First-principles data

DFT (LDA) run on Cl4 Mo1 O1 Tl1 (C2), two-dimensional (2D) nanosheet, 2-layer slab (remark: doubtful) finished: cleavage energy E_cl = 0.3 J/m²
rVV10 run on F2 O2 U1 (R-3m), two-dimensional (2D) nanosheet, 3-layer slab finished: cleavage energy E_cl = 0.3 J/m²
r2SCAN+D3(BJ) run on C6 Fe1 N6 Sn2 (P-3), two-dimensional (2D) nanosheet, number of layers: 1 finished: cleavage energy E_cl = 0.3 J/m²
r2SCAN+D3(BJ) run on BaPbI (R-3m), sheet, 1 layer finished: cleavage energy E_cl = 0.2 J/m²
r2SCAN+rVV10 run on Ca2 Cd1 I6 (P-31m), two-dimensional (2D) nanosheet, 2-layer slab finished: cleavage energy E_cl = 0.2 J/m²
r2SCAN+D3(BJ) run on I1 Sb1 Zn1 (Cmcm), two-dimensional (2D) nanosheet, 2-layer slab finished: cleavage energy E_cl = 0.2 J/m²
MACE-MPA-0+D3(BJ) (machine-learned potential) run on InSiTe3 (C2/m), sheet, 2 layers finished: cleavage energy E_cl = 0.4 J/m²
BEEF-vdW run on Nb2 S4 Se2 W1 (Cm), two-dimensional (2D) nanosheet, 2-layer slab finished: cleavage energy E_cl = 0.3 J/m²
r2SCAN+rVV10 run on Pt2Se3Te (C2/m), sheet, 2 layers finished: cleavage energy E_cl = 0.4 J/m²
r2SCAN+D3(BJ) run on ZrP2O6F2 (P-3m1), sheet, 1 layer finished: cleavage energy E_cl = 0.3 J/m²
HSE06+D3 run on Ca1 Cl1 O1 (C2/m), two-dimensional (2D) nanosheet, number of layers: 1 finished: cleavage energy E_cl = 0.2 J/m²
MACE-MPA-0+D3(BJ) (machine-learned potential) run on TiCl2 (Fmm2), sheet, 2 layers finished: cleavage energy E_cl = 0.4 J/m²
rVV10 run on Hf3 Sc1 Te8 (C2/m), two-dimensional (2D) nanosheet, 2-layer slab finished: cleavage energy E_cl = 0.4 J/m²
r2SCAN+D3(BJ)-ATM run on NbWMoSe6 (Cm), sheet, 2 layers finished: cleavage energy E_cl = 0.4 J/m²
r2SCAN+rVV10 run on MnSn2O2Cl2 (C2/m), sheet, 2 layers (remark: not the ground state) finished: cleavage energy E_cl = 0.3 J/m²
r2SCAN+D3(BJ)-ATM+SOC run on In1 S1 (R-3m), two-dimensional (2D) nanosheet, 4-layer slab finished: cleavage energy E_cl = 0.2 J/m²